{"formula": "N4 Zr3", "sg": "Pnma", "case": "absolute temperature 600 K", "xc": "DFT (r2SCAN)", "median speed of heat-carrying phonons along the lowest-κ direction [km/s]": 2.3, "median lifetime of the phonons responsible for heat conduction along the hardest heat-flow direction [ps]": 3.5}
{"formula": "I3 Sc1", "sg": "R-3", "case": "absolute temperature 600 K", "xc": "r2SCAN+rVV10", "median speed of heat-carrying phonons along the lowest-κ direction [km/s]": 1.0, "median lifetime of the phonons responsible for heat conduction along the hardest heat-flow direction [ps]": 7.4}
{"formula": "NaHoSe2", "sg": "R-3m", "case": "at 600 K", "xc": "r2SCAN+rVV10", "median speed of heat-carrying phonons along the lowest-κ direction [km/s]": 1.1, "median lifetime of the phonons responsible for heat conduction along the hardest heat-flow direction [ps]": 5.6}
{"formula": "edgarbaileyite (Hg6Si2O7)", "case": "absolute temperature 300 K", "xc": "DFT (r2SCAN)", "median group velocity of heat-carrying phonons along the direction of highest thermal conductivity [km/s]": 1.5, "median phonon lifetime (heat-carrying modes, κ_max direction) [ps]": 8.4}
{"formula": "Na1 S2 Tb1", "sg": "R-3m", "case": "absolute temperature 600 K", "xc": "DFT (r2SCAN)", "median speed of heat-carrying phonons along the lowest-κ direction [km/s]": 2.0, "median lifetime of the phonons responsible for heat conduction along the hardest heat-flow direction [ps]": 13}
{"formula": "CsLaZnTe3", "sg": "Cmcm", "case": "at 300 K", "xc": "r2SCAN+rVV10", "median speed of heat-carrying phonons along the lowest-κ direction [km/s]": 0.81, "median lifetime of the phonons responsible for heat conduction along the hardest heat-flow direction [ps]": 13}
{"formula": "Ge1 O4 Ti1", "sg": "Cmmm", "case": "absolute temperature 600 K", "xc": "DFT (r2SCAN)", "median group velocity of heat-carrying phonons along the direction of highest thermal conductivity [km/s]": 4.4, "median phonon lifetime (heat-carrying modes, κ_max direction) [ps]": 1.3}
{"formula": "Zr2SeS3", "sg": "Pmn21", "case": "at 300 K", "xc": "r2SCAN+rVV10", "median speed of heat-carrying phonons along the lowest-κ direction [km/s]": 1.6, "median lifetime of the phonons responsible for heat conduction along the hardest heat-flow direction [ps]": 47}
{"formula": "Al2 Sr1 Te4", "sg": "I422", "case": "absolute temperature 300 K", "xc": "r2SCAN+rVV10", "median group velocity of heat-carrying phonons along the direction of highest thermal conductivity [km/s]": 1.5, "median phonon lifetime (heat-carrying modes, κ_max direction) [ps]": 7.8}
{"formula": "Ba1 Cu1 O7 V2", "sg": "Pnma", "case": "absolute temperature 600 K", "xc": "DFT (r2SCAN)", "median speed of heat-carrying phonons along the lowest-κ direction [km/s]": 2.0, "median lifetime of the phonons responsible for heat conduction along the hardest heat-flow direction [ps]": 3.5}
{"formula": "Bi1 Ga1 S5 Sr2", "sg": "Cmc2_1", "case": "absolute temperature 600 K", "xc": "r2SCAN+rVV10", "median speed of heat-carrying phonons along the lowest-κ direction [km/s]": 1.7, "median lifetime of the phonons responsible for heat conduction along the hardest heat-flow direction [ps]": 11}
{"formula": "Hg1 O7 P2 Pd1", "sg": "C2/c", "case": "absolute temperature 300 K", "xc": "DFT (r2SCAN)", "median vg (heat carriers) [km/s]": 1.9}
{"formula": "C1 Nb2", "sg": "P-3m1", "case": "absolute temperature 600 K", "xc": "DFT (r2SCAN)", "median speed of heat-carrying phonons along the lowest-κ direction [km/s]": 2.0, "median lifetime of the phonons responsible for heat conduction along the hardest heat-flow direction [ps]": 20}
{"formula": "Cu1 F2 Mo1 O3", "sg": "P2_1/m", "case": "absolute temperature 300 K", "xc": "DFT (r2SCAN)", "median group velocity of heat-carrying phonons along the direction of highest thermal conductivity [km/s]": 2.2, "median phonon lifetime (heat-carrying modes, κ_max direction) [ps]": 1.4}
{"formula": "S1 Ta2", "sg": "Pbcm", "case": "absolute temperature 600 K", "xc": "DFT (r2SCAN)", "median group velocity of heat-carrying phonons along the direction of highest thermal conductivity [km/s]": 1.6, "median phonon lifetime (heat-carrying modes, κ_max direction) [ps]": 12}
{"formula": "CaFe2O4-type BaDy2S4", "case": "absolute temperature 300 K", "xc": "r2SCAN+rVV10", "median speed of heat-carrying phonons along the lowest-κ direction [km/s]": 1.6, "median lifetime of the phonons responsible for heat conduction along the hardest heat-flow direction [ps]": 27}